compound	symmetry	functional	remark	magnetic moment per formula unit [μB]
CsVMoCl6	P3m1	r2SCAN+U+rVV10	-	6.00
LaBiO4	Cmc21	HSE06 hybrid DFT	-	0.00
La3N2Cl3	Cmmm	r2SCAN+rVV10	-	0.00
Ti3V5Al	Imm2	DFT (PBEsol)	-	0.00
Ti4BN2	Cmcm	r2SCAN meta-GGA	-	0.00
Ga5Cr(BO3)6	P-1	r2SCAN meta-GGA	the magnetic order is undecided	3.0
TiCoNi	Imma	r2SCAN meta-GGA	doubtful; another spin order may be lower	0.66
K4CaZnSe4	I222	r2SCAN meta-GGA	-	0.00
BeB2	R3m	DFT (PBEsol)	-	0.00
CoPt4Be3	P4/mmm	r2SCAN meta-GGA	-	2.53
La5Ti4RuO18	R3	r2SCANh	-	0.00
ScMn2Ga2	I4/mmm	r2SCAN meta-GGA	-	0.00